Simulation summary

## Ge2 Lu1 Ta2 (space group I4/mmm)
PBEsol results
density of states within about 0.2 eV of the Fermi level: 0.282 states/eV per atom
elastic constant C11: 153.1 GPa
elastic constant C12: 171.2 GPa
elastic constant C13: 93.72 GPa
elastic constant C33: 280.7 GPa
elastic constant C44: 74.55 GPa

## Mn3 Ni2 Pd3 Pt2 (space group P4mm)
PET-OMat-S (machine-learned potential) results
lowest optical phonon at the zone centre (negative if imaginary): 45.45 cm⁻¹

## Ga2 S1 Se2 (space group Cc)
r2SCAN + spin-orbit coupling results
undoped Seebeck coefficient with scattering by density of states (900 K): -883 μV/K

## Ac1 Rb2 S4 Sc1 (space group P2/m)
r2SCAN+rVV10 results
mean Bader charge (Rb): 0.80 e
mean Bader charge (Sc): 1.91 e
mean Bader charge (Ac): 2.04 e
mean Bader charge (S): -1.38 e

## BaIrIn6 (space group P4/mmm)
r2SCAN results
theoretical band gap: 0.00 eV

## Ni1 P2 W1 (space group P6_3/mmc)
PBEsol results
volume: 13.2 Å³ per atom

## Au2 Sb1 Sc1 (space group I4/mmm)
PBEsol results
lowest optical phonon at the zone centre (negative if imaginary): 55.43 cm⁻¹
resistivity from phonons at 300 K (in the basal plane): 26.66 μΩ cm
resistivity from phonons at 300 K (along c): 15.60 μΩ cm
electron-phonon coupling constant λ: 0.602
electrons' mean free path at 300 K: 6.136 nm

## antiperovskite Y3AlC, electron carriers
r2SCAN + spin-orbit coupling results
remark: The undoped crystal's own electrons and holes change the coefficient by 10 μV/K or more up to 10²⁰ per cm³ at 300 K, up to 10²⁰ at 600 K and up to 10²¹ at 900 K, and the second set's often at heavier doping and lower temperature too. Those values hang on the overlap, and on giving electrons and holes the same relaxation time. r2SCAN can close a real gap. HSE06 gives these bands no gap
Seebeck coefficient at 600 K (doping 1e+18 per cm³): -27 μV/K
Seebeck coefficient at 600 K (doping 1e+19 per cm³): -29 μV/K
Seebeck coefficient at 600 K (doping 1e+20 per cm³): -46 μV/K
Seebeck coefficient at 600 K (doping 1e+21 per cm³): -66 μV/K

## Cr1 P2 S7 (space group C2)
r2SCAN+rVV10 results
layer work function: 6.37 eV
layer net moment: 2 μB per formula unit
layer thickness between outermost nuclei: 3.51 Å
layer strain when freed: 0.0 %
layer spacing in the crystal: 6.16 Å
shortest contact between layers: 3.48 Å

## Y5GaAl4 (space group P4/mmm), (110) surface, 7.5 Å film
HSE12s results
work function: 3.71 eV

## In1 Mg2 N4 Sb1 (space group Pmn2_1), T/K = 600
r2SCAN results
lattice thermal conductivity (a): 26 W/(m K)
lattice thermal conductivity (b): 16 W/(m K)
lattice thermal conductivity (c): 20 W/(m K)

## Au2GeS3 (space group Cc)
MACE-MPA-0 (machine-learned potential) results
remark: without LO-TO splitting
top optical phonon: 379 cm⁻¹

## ordered Ba0.25Sr0.75F2 (space group Pm-3m), sulfur-on-fluorine substitution
r2SCAN with HSE06 band edges results
remark: further charges may be stable
transition level above valence band (0/-1): 4.79 eV
transition level below conduction band (0/-1): 3.84 eV

## Au3 Bi4 O12 (space group Im-3)
r2SCAN results
electrons per atom (filled shells, O 2p): 4.9
band centre from the Fermi level (filled shells, O 2p): -3.47 eV

## Ba4Ag2N (space group P21/m)
r2SCAN results
theoretical band gap: 0.00 eV

## AlAsO4 (space group Cmcm), on the lattice of AlNbO4
HSE06 results
theoretical smallest direct gap: 3.953 eV